Computed values

Q: What does r²SCAN give for GaIn₂Mg [P1, triclinic]?
A: The net moment per formula unit is 0.00 μB.

Task: estimate the PBE result for Al₉Pd₈Sr₂ [R-3m, rhombohedral].
Answer: net magnetic moment per formula unit 0.00 μB

Task: estimate the r2SCAN+rVV10 result for BaCaSn [Pnma].
Answer: magnetic moment 0.00 μB per formula unit

Q: What does PBEsol give for Al₂Ga₃InMn₆ [Cm, monoclinic] (remark: another spin order may be lower)?
A: The total spin moment is 14.55 μB/formula unit.